DFT results

crystal, space group, method, result
Sc3RuIr2Ga3, P-62m, DFT (PBEsol), unit cell volume 145.5 Å³; number of atoms in the cell 9; volume per atom 16.17 Å³
Sc3Si2N3O4, I-4m2, DFT (PBEsol), unit cell volume (24 atoms) 225.5 Å³
Hf2TiVSi4, Pmm2, DFT (PBE), conventional cell volume (Z = 1) 127.7 Å³
Sr2ZrS2Te2, I4/mmm, DFT (PBEsol), cell volume (Z = 2) 401.8 Å³
Ca3La5Te8, R-3m, r²SCAN+rVV10, volume of the unit cell (hexagonal axes) 1583 Å³; number of formula units Z 3
KAgCaSeS, P-1, r2SCAN meta-GGA, conventional cell volume 303.1 Å³; number of atoms in the cell 10
NaCa2AlS4, I-42m, MACE-MPA-0 (machine-learned potential), conventional cell volume 417.5 Å³; number of atoms in the cell 16
NbMoSi, P-62m, MS2, unit cell volume 138.1 Å³; number of formula units Z 3
Sr2Ir2Al7Cd, P2/m, PET-MAD-S 1.6 (machine-learned potential), cell volume V (12 atoms) 247.3 Å³; volume per atom 20.61 Å³
Sr2MnTaO6, Fm-3m, r2SCAN meta-GGA, unit-cell volume 501.3 Å³; number of formula units Z 4
Na2TlCdF8, Pmmm, r2SCAN meta-GGA, cell volume (Z = 1) 154.2 Å³
Cs2AuInBr6, I4/mmm, MACE-MPA-0 (machine-learned potential), unit-cell volume 776.6 Å³; number of atoms in the cell 20
Cs4TlCl5, I4, HSE06 hybrid DFT, cell volume V (20 atoms) 839.3 Å³; volume per atom 41.97 Å³
Sn2GeSiO8, P-4m2, rigid-ion Morse (force field), conventional cell volume 283.0 Å³; number of formula units Z 1; volume per atom 23.59 Å³
BaCuSn, P-6m2, r2SCAN meta-GGA, volume of the conventional unit cell 90.42 Å³; number of formula units Z 1
BaSrCaWO6, Cm, CHGNet 0.3.0 (machine-learned potential), unit cell volume (Z = 2) 299.7 Å³; volume per atom 14.98 Å³
Zr2Si, I4/mcm, r2SCAN meta-GGA, unit cell volume (Z = 4) 232.8 Å³
half-Heusler YPdBi, F-43m, r²SCAN+rVV10, unit cell volume (12 atoms) 295.4 Å³
SrMgSi, P4/nmm, r2SCAN meta-GGA, cell volume 155.0 Å³; number of atoms in the cell 6; volume per atom 25.83 Å³
NbW2Au, P4/nmm, r2SCAN meta-GGA, unit cell volume (8 atoms) 133.5 Å³
Ca2Si2As2PBr3, Cm, PET-OMat-S (machine-learned potential), conventional cell volume (20 atoms) 555.6 Å³; volume per atom 27.78 Å³
Cr2MnGe, Ama2, r2SCAN meta-GGA, unit cell volume 218.1 Å³; number of atoms in the cell 16; volume per atom 13.63 Å³
ZrV2H3, P4/nmm, r2SCAN meta-GGA, unit cell volume (12 atoms) 113.6 Å³
Bi2O3, R-3c, r2SCAN meta-GGA, unit cell volume (hexagonal axes) 484.8 Å³; number of formula units Z 6